DFT results

Na4TeO5 [P-1] / r2SCAN+rVV10 / total magnetization: 0.00 μB per formula unit